Computed values

| compound | symmetry | theory | total magnetic moment per formula unit [μB] |
|---|---|---|---|
| Hf5N6H2 | P-3m1 | r2SCAN | 0.00 |